Computed values

As measured, unstrained MgGeO3 (phase not stated) has a refractive index of 1.741 (at 589 nm, least principal value). Within HSE06+BSE, MgGeO3 [P21/m] (+3% uniaxial strain along [010], other dimensions held) is found to have an Eb (lowest direct exciton) of 0.716 eV, a lowest bright exciton energy of 4.349 eV and an index of refraction at 589 nm (excitons included) of 1.815.
Within r2SCAN+U shifted to the HSE06 gap, monoclinic MnZn3F8 [Cm] is found to have a RI at 589 nm (along b) of 1.46, a refractive index at 589 nm for light polarized at 24° to a of 1.46 and a refractive index n for 589 nm light polarised at 39° to the c axis of 1.47.
Within r2SCAN+U and HSE06, CaFe4(PO4)4 [P1] is found to have a maximum e33 over all directions of 0.56 C/m² and a largest effective transverse piezoelectric coefficient of a clamped film of 0.97 C/m².
C on O's site in Sc2(SeO3)3 [P63/m] (site 12i at 0.17 0.75 0.58) was studied in r2SCAN with HSE06 band edges (remark: further charges may be stable), where its number of unpaired electrons in the +4 charge state equals 0.00, its number of unpaired electrons in the +2 charge state equals 0.00, its number of unpaired electrons in the +1 charge state equals 1, its number of unpaired electrons in the 0 charge state equals 0.00, its number of unpaired electrons in the -1 charge state equals 1 and its number of unpaired electrons in the -2 charge state equals 0.00.
Te_i in hexagonal BaGeTeO6 [P-6c2] was studied in r2SCAN with HSE06 band edges, where its (+/0) CTL above the VBM equals 3.14 eV and its (+/0) CTL below the CBM equals 1.81 eV.
Within r2SCAN, tetragonal NiFe2Ti3 [P4/mmm] is found to have a real part of the dielectric constant at a wavelength of 633 nm of 2.7 and an absorptive part ε2 of the complex permittivity for 633 nm light of 21.
Within r2SCAN, orthorhombic RhY2Se [Cmcm] is found to have a lightness in the CIE L*a*b* color space of 72, an a* coordinate in CIELAB color space of 4, a CIELAB b* (+ yellow, − blue) of 11 and a CIELAB chroma C* of 12.
orthorhombic SnLi2TeO6 [Pnn2] was studied in r2SCAN, where its powder d_eff equals 0.88 pm/V, its maximum SHG coefficient d for parallel pump and harmonic polarizations equals 1.43 pm/V and its Miller's delta equals 0.055 pm/V.
Within r2SCAN, orthorhombic Zn3Ir2Mg [Cmmm] is found to have an absorption cross section per particle volume (C_abs/V) for a small sphere immersed in water, 400 to 700 nm of 19 μm²/μm³ and an absorption cross section per particle volume (C_abs/V) for a small sphere immersed in water, 700 to 1350 nm of 5.4 μm²/μm³.
Within r2SCAN+rVV10, rhombohedral SnSc3Na3Se8 [R-3m] is found to have a calculated smallest direct band-gap energy Eg,dir of 0.23 eV and a bandgap calculated with spin–orbit coupling (SOC) of 0.09 eV.
Tb2MgGe2 [P4/mbm] was studied in r2SCAN + spin-orbit coupling (remark: The undoped crystal's own electrons and holes change the coefficient by 10 μV/K or more up to 10²¹ per cm³ at 300 K, up to 10²¹ at 600 K and up to 10²¹ at 900 K, and the second set's often at heavier doping and lower temperature too. Those values hang on the overlap, and on giving electrons and holes the same relaxation time. r2SCAN can close a real gap. In the DFT code and without spin-orbit coupling, HSE06 gives these bands no gap), where its intrinsic thermopower at 300 K with a scattering rate proportional to the density of states equals 7 μV K⁻¹, its intrinsic thermopower at 600 K with a scattering rate proportional to the density of states equals 8 μV K⁻¹ and its intrinsic thermopower at 900 K with a scattering rate proportional to the density of states equals 7 μV K⁻¹.
Within r2SCAN + spin-orbit coupling, CB electrons in monoclinic Sn2SiS4 [P21/c] is found to have a Seebeck coefficient S at T = 300 K and doping concentration 1e+18 cm⁻³ of -589 μV K⁻¹, a Seebeck coefficient S at T = 300 K and doping concentration 1e+19 cm⁻³ of -392 μV K⁻¹, a Seebeck coefficient S at T = 300 K and doping concentration 1e+20 cm⁻³ of -202 μV K⁻¹ and a Seebeck coefficient S at T = 300 K and doping concentration 1e+21 cm⁻³ of -59 μV K⁻¹.
orthorhombic Ti3Si [Pmmn] was studied in LDA, where its calculated E_gap equals 0.00 eV.
Within r2SCAN+U, triclinic W3V5O20 [P1] is found to have a compression modulus of 121 GPa.
Within r2SCAN, hexagonal NbP [P-6m2] is found to have a formation energy from the elements of -1.10 eV/atom.
hexagonal AlBeNd3S7 [P63] was studied in r2SCAN, where its compression modulus equals 60 GPa.